First-principles data

Q: What does GGA-PBEsol give for GeBiSbTe4 [C2/m]?
A: The unit cell volume is 828.9 Å³ and the number of atoms in the cell is 28.

Task: estimate the r²SCAN result for Sc3CuZn2CdSi2 [No. 38].
Answer: unit cell volume 306.3 Å³ and number of formula units Z 2

Task: estimate the GGA-PBE result for NbMoO4 (niobium molybdenum oxide) [No. 65].
Answer: unit cell volume (12 atoms) 138.9 Å³

Task: estimate the GGA-PBEsol result for the Y-Ir-Sn compound Y3Ir3Sn [No. 63].
Answer: unit cell volume (28 atoms) 590.0 Å³ and volume per atom 21.07 Å³

Task: estimate the r2SCAN+rVV10 result for Ga2AlSe2S2 [No. 194].
Answer: unit cell volume 618.5 Å³ and number of formula units Z 4

Task: estimate the r2SCAN+U result for NaCo2(SeO4)2(OH)2 [P-1].
Answer: unit cell volume 190.9 Å³, number of formula units Z 1 and volume per atom 11.23 Å³

Q: What does r2SCAN+rVV10 give for Cs12Cd6Te11 (cesium cadmium telluride) [No. 8]?
A: The unit cell volume (Z = 2) is 2611 Å³.

Task: estimate the MS2 result for PbGe [F-43m].
Answer: unit cell volume (Z = 4) 253.6 Å³